BaY3(BO3)4 in R32 | r2SCAN meta-GGA | hull distance: 77 meV/atom | E_coh: 6.79 eV/atom | density of states at the Fermi energy: 0.46 per eV per atom | γ_bare: 21.4 mJ/(mol K²) | ρ: 3.98 g cm⁻³
Pd14CuAs in Amm2 | r2SCAN meta-GGA | hull distance: 51 meV/atom | E_coh: 4.08 eV/atom | density of states at the Fermi energy: 1.16 per eV per atom | γ_bare: 43.8 mJ/(mol K²) | ρ: 11.41 g cm⁻³
CaPdGaSn in R3m | r2SCAN meta-GGA | hull distance: 46 meV/atom | E_coh: 3.74 eV/atom | density of states at the Fermi energy: 0.36 per eV per atom | γ_bare: 3.40 mJ/(mol K²) | ρ: 6.10 g cm⁻³ | formation energy with SOC: -0.663 eV/atom
Ca2SnO4 in Pbam | a learned potential, harmonic, at constant volume, without any electrons' part, on a structure that the potential relaxed and DFT didn't | harmonic heat capacity at 298 K by a learned potential: 136.5 J/(mol K)
Y2HfN3 in Immm | r2SCAN, harmonic, at constant volume | harmonic heat capacity CV at 298 K (r2SCAN): 121.2 J/(mol K)
Ca7Cu16MnS16 in P-3m1, element: Mn | r2SCAN, harmonic | upper-to-lower edge frequency ratio of the lowest phonon band gap (r2SCAN, 1 if no gap): 1.08 | zero-point energy (ZPE) calculated with r2SCAN: 32.1 meV/atom | r2SCAN vibrational entropy at 298 K: 1364 J/(mol K) | Mn phonon band center from r2SCAN: 86 cm^-1 | ⟨F⟩_Mn (r²SCAN): 27 N/m | one-dimensional root-mean-square displacement of manganese at 0 K from r2SCAN: 0.0624 Å
LaNi2Ir in R-3m | r2SCAN meta-GGA | hull distance: 46 meV/atom | E_coh: 5.50 eV/atom | density of states at the Fermi energy: 0.34 per eV per atom | γ_bare: 3.24 mJ/(mol K²) | ρ: 10.16 g cm⁻³ | formation energy with SOC: -0.416 eV/atom
LiCoIrSi in F-43m, m/n superlattice, m = 1, n = 1 | PBEsol+DMFT | Sommerfeld constant: 3.468 mJ/(mol K²)
TaCo2B2 in I4/mmm | PBEsol, harmonic, at constant volume | isochoric heat capacity at T = 298 K from harmonic lattice dynamics (DFT-PBEsol): 95.0 J/(mol K)
Fe2Pt8Ag in C2/m | r2SCAN meta-GGA | hull distance: 60 meV/atom | E_coh: 5.42 eV/atom | density of states at the Fermi energy: 0.65 per eV per atom | γ_bare: 16.8 mJ/(mol K²) | ρ: 17.88 g cm⁻³ | formation energy with SOC: -0.160 eV/atom
LiYbPd2Sn4 in Amm2 | r2SCAN meta-GGA | hull distance: 21 meV/atom | E_coh: 3.67 eV/atom | density of states at the Fermi energy: 0.43 per eV per atom | γ_bare: 8.16 mJ/(mol K²) | ρ: 8.25 g cm⁻³ | formation energy with SOC: -0.558 eV/atom
Sr2MnS3 in Pnma | r2SCAN meta-GGA | CV,m at 50 K: 42.6 J/(mol K) | CV,m at 100 K: 92.4 J/(mol K) | CV,m at 200 K: 129.6 J/(mol K) | CV,m at 298 K: 139.8 J/(mol K) | CV,m at 600 K: 147.0 J/(mol K) | CV,m at 1000 K: 148.8 J/(mol K)
Y4Ge7 in C2221 | r2SCAN meta-GGA | hull distance: 15 meV/atom | E_coh: 4.70 eV/atom | density of states at the Fermi energy: 0.29 per eV per atom | γ_bare: 7.6 mJ/(mol K²) | ρ: 6.11 g cm⁻³
FeAuSb6 in C2/m | r2SCAN+rVV10 | hull distance: 42 meV/atom | E_coh: 3.17 eV/atom | density of states at the Fermi energy: 0.36 per eV per atom | γ_bare: 6.80 mJ/(mol K²) | ρ: 8.00 g cm⁻³ | formation energy with SOC: 0.018 eV/atom
Ca3V2O8 in C2/c | r2SCAN, quasi-harmonic to first order, at constant pressure, with the electrons' part, if any | r2SCAN isobaric heat capacity at room temperature: 251 J/(mol K) [measured: Ca3V2O8 (R3c): heat capacity = 257.03 J/(mol K) (298 K)]
Co2Pd4Ni5 in C2/m | PBEsol+DMFT | Sommerfeld constant: 308.9 mJ/(mol K²)
CH5FO4PSc in P212121 | r2SCAN+rVV10 | CV,m at 50 K: 29 J/(mol K) | CV,m at 100 K: 73 J/(mol K) | CV,m at 200 K: 134 J/(mol K) | CV,m at 298 K: 172 J/(mol K) | CV,m at 600 K: 234 J/(mol K) | CV,m at 1000 K: 269 J/(mol K)
Ni3PtSi4 in P21/m | r2SCAN meta-GGA | isobaric heat capacity at room temperature: 180.0 J/(mol K) | specific heat capacity at room temperature: 0.373 kJ/(kg K) | electronic specific heat Cel: 1.6 J/(mol K)
Cr2InB2 in Cmmm, +3% axial strain in the [010] direction | PBEsol+DMFT | Sommerfeld constant: 11.965 mJ/(mol K²)
Mg3MoO6 in R3 | r2SCAN, quasi-harmonic to first order, at constant pressure, with the electrons' part, if any | r2SCAN isobaric heat capacity at room temperature: 187 J/(mol K)
Tl2Mn(H2P2O7)2·2H2O in P-1 | r2SCAN+U | entropy of lattice vibrations at 50 K: 93 J/(mol K) | entropy of lattice vibrations at 100 K: 208 J/(mol K) | entropy of lattice vibrations at 200 K: 397 J/(mol K) | entropy of lattice vibrations at 298 K: 549 J/(mol K) | entropy of lattice vibrations at 600 K: 908 J/(mol K) | entropy of lattice vibrations at 1000 K: 1231 J/(mol K)
BiCu2F6 in C2/m | r2SCAN meta-GGA | entropy of lattice vibrations at 50 K: 36.9 J/(mol K) | entropy of lattice vibrations at 100 K: 100.8 J/(mol K) | entropy of lattice vibrations at 200 K: 208.8 J/(mol K) | entropy of lattice vibrations at 298 K: 287.1 J/(mol K) | entropy of lattice vibrations at 600 K: 435.6 J/(mol K) | entropy of lattice vibrations at 1000 K: 548.1 J/(mol K)
ScCoIrSi2 in I-4m2 | r2SCAN meta-GGA | hull distance: 45 meV/atom | E_coh: 5.93 eV/atom | density of states at the Fermi energy: 0.43 per eV per atom | γ_bare: 5.00 mJ/(mol K²) | ρ: 8.02 g cm⁻³ | formation energy with SOC: -0.880 eV/atom
Sr2Au4GeSb3 in P-4m2 | r2SCAN+rVV10 | hull distance: 63 meV/atom | E_coh: 3.71 eV/atom | density of states at the Fermi energy: 0.32 per eV per atom | γ_bare: 7.6 mJ/(mol K²) | ρ: 9.55 g cm⁻³ | formation energy with SOC: -0.552 eV/atom